With r²SCAN, we obtain for Zn8TeSe7 [F-43m] an elastic constant C$_{11}$ of 87.1 GPa, an elastic constant C$_{12}$ of 50.7 GPa and an elastic constant C$_{44}$ of 40.1 GPa.
Calculations on Sr16Cu8O23 [P-1] with r²SCAN yield an elastic constant C$_{44}$ of 62.1 GPa, an elastic constant C$_{55}$ of 57.6 GPa, an elastic constant C$_{66}$ of 60.1 GPa, an elastic constant C$_{14}$ of 8.8 GPa, an elastic constant C$_{15}$ of 15.1 GPa and an elastic constant C$_{16}$ of -9.1 GPa.
With r²SCAN, we obtain for HgS$_2$Zn [#33] an elastic constant C$_{44}$ of 20.2 GPa, an elastic constant C$_{55}$ of 19.5 GPa and an elastic constant C$_{66}$ of 22.8 GPa.
Calculations on Al$_2$O$_6$W [#136] with r²SCAN yield an elastic constant C$_{11}$ of 341 GPa, an elastic constant C$_{12}$ of 203 GPa, an elastic constant C$_{13}$ of 142 GPa, an elastic constant C$_{33}$ of 530 GPa, an elastic constant C$_{44}$ of 151 GPa and an elastic constant C$_{66}$ of 239 GPa.
With r²SCAN, we obtain for BaMg2RuGa [P4/mmm] an elastic constant C$_{11}$ of 120 GPa, an elastic constant C$_{12}$ of 15.0 GPa, an elastic constant C$_{13}$ of 18.0 GPa, an elastic constant C$_{33}$ of 159 GPa, an elastic constant C$_{44}$ of 15.8 GPa and an elastic constant C$_{66}$ of 12.6 GPa.
With r²SCAN, we obtain for Si$_6$Sr [#63] an elastic constant C$_{44}$ of 48.0 GPa, an elastic constant C$_{55}$ of 65.9 GPa and an elastic constant C$_{66}$ of 60.9 GPa.
Calculations on Au$_2$Cr [#12] with r²SCAN yield an elastic constant C$_{46}$ of -8.6 GPa.
Calculations on CoFe$_2$O$_{24}$P$_6$V$_3$ [#1] with r²SCAN+U yield an elastic constant C$_{24}$ of -10.9 GPa, an elastic constant C$_{25}$ of 0.1 GPa, an elastic constant C$_{26}$ of -23.4 GPa, an elastic constant C$_{34}$ of -13.7 GPa, an elastic constant C$_{35}$ of -21.1 GPa and an elastic constant C$_{36}$ of -0.6 GPa.
Calculations on As$_2$O$_7$Ti [#15] with r²SCAN yield an elastic constant C$_{11}$ of 177 GPa, an elastic constant C$_{12}$ of 42.5 GPa, an elastic constant C$_{13}$ of 70.5 GPa, an elastic constant C$_{22}$ of 140 GPa, an elastic constant C$_{23}$ of 63.1 GPa and an elastic constant C$_{33}$ of 197 GPa.
With r²SCAN, we obtain for AgFSeSr [#129] an elastic constant C$_{11}$ of 110 GPa, an elastic constant C$_{12}$ of 34.3 GPa, an elastic constant C$_{13}$ of 44.0 GPa, an elastic constant C$_{33}$ of 72.9 GPa, an elastic constant C$_{44}$ of 32.2 GPa and an elastic constant C$_{66}$ of 26.5 GPa.
Calculations on Ba$_3$Li$_4$Sb$_4$ [#71] with r²SCAN+rVV10 yield an elastic constant C$_{44}$ of 19.0 GPa, an elastic constant C$_{55}$ of 29.3 GPa and an elastic constant C$_{66}$ of 35.9 GPa.
Calculations on GeTi$_3$ [#223] with r²SCAN yield an elastic constant C$_{11}$ of 231 GPa, an elastic constant C$_{12}$ of 77.2 GPa and an elastic constant C$_{44}$ of 62.9 GPa.